Compound	Space group	Functional	ε_1 at 633 nm	Imaginary part of the dielectric function at 633 nm
Sc5Mg2Rh2Ag	P4/mbm	r2SCAN	-4.1	14
NbRhIrGa	I-4m2	r2SCAN	15	24
HfAu4Ga	Cmmm	r2SCAN	6.6	20
Sc5Mg2Rh2Pt	P4/mbm	r2SCAN	-5.8	16